First-principles data

Compound, Symmetry, Functional, Unit cell volume [Å³], Number of atoms in the cell, Volume per atom [Å³]
CuTe2Cl, P21/c, r²SCAN+rVV10, 435.8, 16, 27.24